* MgPd2Pt5 [I4/mmm, tetragonal]: r2SCAN E above hull 0.0 meV per atom, atomisation energy per atom 5.14 eV per atom, DOS at EF 0.85 per eV per atom, γ_band 16.00 mJ/(mol K²), crystal density 16.66 g cm⁻³, E_form (SOC) -0.333 eV per atom
* Mn5Ga6 [C2/m, monoclinic]: r2SCAN E above hull 40 meV per atom, atomisation energy per atom 3.20 eV per atom, DOS at EF 0.47 per eV per atom, γ_band 12.3 mJ/(mol K²), crystal density 6.96 g cm⁻³